| formula | symmetry | system | method | maximum host-atom displacement [Å] |
|---|---|---|---|---|
| VAu | P4/nmm | O_i^0, 32-atom supercell | r2SCAN | 0.348 |
| Si3C | Cmcm | O_i^0, 32-atom supercell | r2SCAN | 0.352 |